Simulation summary

At the PBEsol level, Ba2ZrSnO6 in P4/mmm shows a unit cell volume of 143.1 Å³ and a number of formula units Z of 1.
According to MS2, Cs$_{2}$Hg$_{3}$I$_{8}$ in Cm has a volume of the unit cell of 1256 Å³ and a number of formula units Z of 2.
At the SCAN level, SrPd$_{3}$Cu$_{2}$ in P6/mmm shows a volume of the conventional unit cell of 103.8 Å³, a number of formula units Z of 1 and a volume per atom of 17.30 Å³.
At the r2SCAN+D4 level, TiTaTeI$_{7}$ in P2 shows a volume of the unit cell (Z = 2) of 746.2 Å³ and a volume per atom of 37.31 Å³.
According to r2SCAN+D3(BJ)-ATM, moganite (SiO2) in C2/c has a unit cell volume of 443.4 Å³ and a number of formula units Z of 12.
According to PBEsol, LS2 in P1 has a volume of the conventional unit cell of 220.9 Å³ and a number of atoms in the cell of 18.
According to MEAM (force field), L12 FePt$_{3}$ in Pm$\bar{3}$m (remark: not the ground state) has a volume of the unit cell (Z = 1) of 56.80 Å³.
At the SevenNet-l3i5 (machine-learned potential) level, BaSnZr2O6 in P4/mmm shows a unit cell volume (10 atoms) of 151.0 Å³.